Computed values

1. half-Heusler YPtSb: r2SCAN + spin-orbit coupling (remark: The undoped crystal's own electrons and holes change the coefficient by 10 μV/K or more up to 10¹⁸ per cm³ at 600 K and up to 10¹⁹ at 900 K, and the second set's often at heavier doping and lower temperature too. Those values hang on the gap, and on giving electrons and holes the same relaxation time. HSE06 gives these bands a gap of 0.58 eV) electrical conductivity per relaxation time σ/τ of the undoped material at 300 K 0.0052 ×10¹⁸ per Ω m s, electrical conductivity per relaxation time σ/τ of the undoped material at 600 K 0.15 ×10¹⁸ per Ω m s, electrical conductivity per relaxation time σ/τ of the undoped material at 900 K 0.89 ×10¹⁸ per Ω m s
2. Bi1 O3 Rh1 (No. 62): r2SCAN + spin-orbit coupling (remark: The undoped crystal's own electrons and holes change the coefficient by 10 μV/K or more up to 10¹⁹ per cm³ at 600 K and up to 10²⁰ at 900 K, and the second set's often at heavier doping and lower temperature too. Those values, of which some even have their sign reversed, hang on the gap, and on giving electrons and holes the same relaxation time. r2SCAN usually makes a gap too narrow. HSE06 gives these bands a gap of 1.65 eV) σc/τ (undoped, 300 K) 4.5e-05 ×10¹⁸ per Ω m s, σc/τ (undoped, 600 K) 0.042 ×10¹⁸ per Ω m s, σc/τ (undoped, 900 K) 0.51 ×10¹⁸ per Ω m s
3. B1 ScAs: HSE06 + spin-orbit coupling electrical conductivity per relaxation time σ/τ of the undoped material at 300 K 120 ×10¹⁸ per Ω m s, electrical conductivity per relaxation time σ/τ of the undoped material at 600 K 130 ×10¹⁸ per Ω m s, electrical conductivity per relaxation time σ/τ of the undoped material at 900 K 130 ×10¹⁸ per Ω m s
4. SbS2 (C2/m): HSE06 + spin-orbit coupling electrical conductivity per relaxation time σ/τ of the undoped material at 900 K 0.00035 ×10¹⁸ per Ω m s
5. Ba3 Cr1 O6 (No. 36): r2SCAN + spin-orbit coupling (remark: The undoped crystal's own electrons and holes change the coefficient by 10 μV/K or more up to 10¹⁸ per cm³ at 600 K and up to 10¹⁹ at 900 K, and the second set's often at heavier doping and lower temperature too. Those values hang on the gap, and on giving electrons and holes the same relaxation time. r2SCAN usually makes a gap too narrow. HSE06 gives these bands a gap of 1.86 eV) electrical conductivity per relaxation time σ/τ of the undoped material at 600 K 0.0020 ×10¹⁸ per Ω m s, electrical conductivity per relaxation time σ/τ of the undoped material at 900 K 0.050 ×10¹⁸ per Ω m s
6. Ag2HgSnSeS3 (Cm): HSE06 + spin-orbit coupling electrical conductivity per relaxation time σ/τ of the undoped material at 600 K 0.0014 ×10¹⁸ per Ω m s, electrical conductivity per relaxation time σ/τ of the undoped material at 900 K 0.041 ×10¹⁸ per Ω m s
7. Ag2 Mg1 S4 Sn1 (No. 82): r2SCAN + spin-orbit coupling (remark: The undoped crystal's own electrons and holes change the coefficient by 10 μV/K or more up to 10¹⁸ per cm³ at 900 K, and the second set's often at heavier doping and lower temperature too. Those values hang on the gap, and on giving electrons and holes the same relaxation time. r2SCAN usually makes a gap too narrow. HSE06 gives these bands a gap of 1.94 eV) undoped electrical conductivity over relaxation time along the a axis at 900 K 0.0032 ×10¹⁸ per Ω m s, σc/τ (undoped, 900 K) 0.0034 ×10¹⁸ per Ω m s
8. Ag2 In2 S3 Se1 (No. 5): HSE06 + spin-orbit coupling electrical conductivity per relaxation time σ/τ of the undoped material at 900 K 0.0012 ×10¹⁸ per Ω m s
9. Hf2TeS6 (C2/m): r2SCAN + spin-orbit coupling (remark: The undoped crystal's own electrons and holes change the coefficient by 10 μV/K or more up to 10¹⁸ per cm³ at 900 K, and the second set's often at heavier doping and lower temperature too. Those values hang on the gap, and on giving electrons and holes the same relaxation time. r2SCAN usually makes a gap too narrow. HSE06 gives these bands a gap of 1.75 eV) electrical conductivity per relaxation time σ/τ of the undoped material at 900 K 0.0029 ×10¹⁸ per Ω m s
10. As2 Ge5 Te8 (No. 164): HSE06 + spin-orbit coupling electrical conductivity per relaxation time σ/τ of the undoped material at 300 K 0.13 ×10¹⁸ per Ω m s, electrical conductivity per relaxation time σ/τ of the undoped material at 600 K 1.1 ×10¹⁸ per Ω m s
11. S3 Ta1 (No. 11): HSE06 + spin-orbit coupling electrical conductivity per relaxation time σ/τ of the undoped material at 300 K 0.00025 ×10¹⁸ per Ω m s, electrical conductivity per relaxation time σ/τ of the undoped material at 600 K 0.074 ×10¹⁸ per Ω m s, electrical conductivity per relaxation time σ/τ of the undoped material at 900 K 0.59 ×10¹⁸ per Ω m s
12. Ag1 S2 Sc1 (No. 164): HSE06 + spin-orbit coupling undoped electrical conductivity over relaxation time along the a axis at 900 K 8.7e-05 ×10¹⁸ per Ω m s, σc/τ (undoped, 900 K) 7.2e-05 ×10¹⁸ per Ω m s
13. Ag2 Se3 Te1 Y2 (No. 8): r2SCAN + spin-orbit coupling electrical conductivity per relaxation time σ/τ of the undoped material at 600 K 8.7e-05 ×10¹⁸ per Ω m s, electrical conductivity per relaxation time σ/τ of the undoped material at 900 K 0.0053 ×10¹⁸ per Ω m s
14. Bi1 Ga1 Ni2 Zr2 (No. 122): r2SCAN + spin-orbit coupling (remark: The undoped crystal's own electrons and holes change the coefficient by 10 μV/K or more up to 10¹⁹ per cm³ at 600 K and up to 10²⁰ at 900 K, and the second set's often at heavier doping and lower temperature too. Those values, of which some even have their sign reversed, hang on the gap, and on giving electrons and holes the same relaxation time. HSE06 gives these bands a gap of 0.60 eV) undoped electrical conductivity over relaxation time along the a axis at 300 K 2.9e-05 ×10¹⁸ per Ω m s, undoped electrical conductivity over relaxation time along the a axis at 600 K 0.036 ×10¹⁸ per Ω m s, undoped electrical conductivity over relaxation time along the a axis at 900 K 0.50 ×10¹⁸ per Ω m s, σc/τ (undoped, 300 K) 2.2e-05 ×10¹⁸ per Ω m s, σc/τ (undoped, 600 K) 0.031 ×10¹⁸ per Ω m s, σc/τ (undoped, 900 K) 0.42 ×10¹⁸ per Ω m s
15. As2SeS2 (P21/c): r2SCAN + spin-orbit coupling (remark: The undoped crystal's own electrons and holes change the coefficient by 10 μV/K or more up to 10¹⁸ per cm³ at 900 K, and the second set's often at heavier doping and lower temperature too. Those values hang on the gap, and on giving electrons and holes the same relaxation time. r2SCAN usually makes a gap too narrow. HSE06 gives these bands a gap of 1.80 eV) electrical conductivity per relaxation time σ/τ of the undoped material at 600 K 2.8e-05 ×10¹⁸ per Ω m s, electrical conductivity per relaxation time σ/τ of the undoped material at 900 K 0.0031 ×10¹⁸ per Ω m s
16. Au1 K1 Te1 (No. 194): r2SCAN + spin-orbit coupling (remark: The undoped crystal's own electrons and holes change the coefficient by 10 μV/K or more up to 10²⁰ per cm³ at 300 K, up to 10²⁰ at 600 K and up to 10²⁰ at 900 K, and the second set's often at heavier doping and lower temperature too. Those values, of which some even have their sign reversed, hang on the overlap, and on giving electrons and holes the same relaxation time. r2SCAN can close a real gap) undoped electrical conductivity over relaxation time along the a axis at 300 K 8.6 ×10¹⁸ per Ω m s, undoped electrical conductivity over relaxation time along the a axis at 600 K 15 ×10¹⁸ per Ω m s, undoped electrical conductivity over relaxation time along the a axis at 900 K 21 ×10¹⁸ per Ω m s, σc/τ (undoped, 300 K) 0.15 ×10¹⁸ per Ω m s, σc/τ (undoped, 900 K) 0.21 ×10¹⁸ per Ω m s